DFT results

Calculations on La4SbTe3 (Cmmm, #65) with PBEsol yield a unit-cell volume (16 atoms) of 526.1 Å³ and a volume per atom of 32.88 Å³. With rVV10, we obtain for CoCl2 (cobalt(II) chloride) (P-3m1, #164) a unit-cell volume of 62.06 Å³ and a number of atoms in the cell of 3. With PBEsol, we obtain for yavapaiite-type BaGeP2O8 a unit-cell volume (24 atoms) of 311.3 Å³ and a volume per atom of 12.97 Å³. With PBEsol, we obtain for PtLa4PS2 (P2/m, #10) a unit-cell volume of 205.4 Å³ and a number of atoms in the cell of 8. With PBE, we obtain for ordered Sn0.2Si0.8C (Imm2, #44) a unit-cell volume (20 atoms) of 230.8 Å³. With AM05, we obtain for FeCN2 (iron(II) carbodiimide) (P-6m2, #187) a unit-cell volume (8 atoms) of 77.82 Å³. Calculations on CaLa2CoO6 (R-3) with r2SCAN yield a unit-cell volume (hexagonal axes) of 381.9 Å³ and a number of atoms in the cell of 30. Calculations on NbWV2 (Fm-3m, #225) with PET-OMat-S (machine-learned potential) yield a unit-cell volume (Z = 4) of 244.0 Å³ and a volume per atom of 15.25 Å³. Calculations on RuLaNaH6 (F-43m, #216) with TM yield a unit-cell volume (Z = 4) of 377.1 Å³. Calculations on ZnTl2GeS4 (I-42m, #121) with LDA yield a unit-cell volume of 352.9 Å³ and a number of formula units Z of 2. Calculations on HfGe (Pnma, #62) with PBEsol yield a unit-cell volume of 142.5 Å³, a number of atoms in the cell of 8 and a volume per atom of 17.81 Å³. With r2SCAN, we obtain for InCu2Pd5 (P4/mmm, #123) a unit-cell volume (8 atoms) of 116.9 Å³ and a volume per atom of 14.61 Å³. With PBEsol, we obtain for rock-salt LiBr (Fm-3m) a unit-cell volume of 158.3 Å³ and a number of formula units Z of 4. With PET-OMAD-S+D3(BJ) (machine-learned potential), we obtain for ordered In0.5Ga0.5S (R3m, #160) a unit-cell volume (hexagonal axes, 12 atoms) of 266.9 Å³. Calculations on Ac4CaS7 (Cm, #8) with r²SCAN+rVV10 yield a unit-cell volume (24 atoms) of 681.6 Å³ and a volume per atom of 28.40 Å³. With PET-MAD-S 1.6 (machine-learned potential), we obtain for AgBF4 (silver(I) tetrafluoroborate) (Cmcm, #63) a unit-cell volume of 320.4 Å³, a number of formula units Z of 4 and a volume per atom of 13.35 Å³.